Crystal  Space group  Case  Functional  Remark  Result
K2AgVCl6  C2/m  -  r2SCAN+U+rVV10  -  V$_{zz}$(K) 0.73 ×10²¹ V/m²; potassium electric field gradient (EFG) asymmetry parameter 0.55; unsigned quadrupole coupling constant (QCC) of K 1.07 MHz; highest pure quadrupole resonance frequency of potassium 0.559 MHz; V$_{zz}$(Ag) -4.53 ×10²¹ V/m²; silver electric field gradient (EFG) asymmetry parameter 0.16
Al$_2$Se$_2$Te  No. 109  uniaxial ε_[100] = -4.5%, ε$_⊥$ = 0  GGA-PBEsol  -  static dielectric constant ε$_0$ 9.1
MgMnTe$_2$  No. 115  temperature: 300  Boltzmann equation in PET-OMat, on a structure that the potential relaxed and DFT didn't  -  MLIP-predicted mean relative line width of the phonon modes at 300 K from the Peierls-Boltzmann equation 1.13 %; off-diagonal share of the lattice thermal conductivity at 300 K in an MLIP-based BTE calculation 0.40 %; relative contribution of four-phonon processes to the scattering of heat-carrying modes at 300 K, from the Boltzmann transport equation with a machine-learned potential 31.5 %; phonon mean free path at which the normalized cumulative κ$_L$ reaches 0.5 (BTE with an MLFF, T = 300 K) 233.8 nm
Ba$_8$Bi$_4$O$_{17}$  No. 1  -  HSE06 + SOC  -  undoped electrical conductivity over relaxation time at 900 K 0.00032 ×10¹⁸ per Ω m s
Mo$_3$O$_8$  No. 4  -  r2SCAN+U  -  formation energy -1.91 eV atom⁻¹
GaAs(110) [F$\bar{4}$3m] on a ZnSiAs$_2$(110) [I$\bar{4}$2d] substrate  -  -  HSE  not checked against measurements  valence band step from ZnSiAs$_2$ to GaAs 0.13 eV; conduction band step from ZnSiAs$_2$ to GaAs -0.23 eV
Ca2YZn3  P4/mmm  -  GGA-PBEsol  without LO-TO splitting  highest phonon wavenumber at q = 0 (without LO–TO splitting) 177 cm^-1
amorphous Ti84Si9Nb7 oxide  -  -  r2SCAN+rVV10  a learned potential made the glass  volumetric mass density 3.91 g cm⁻³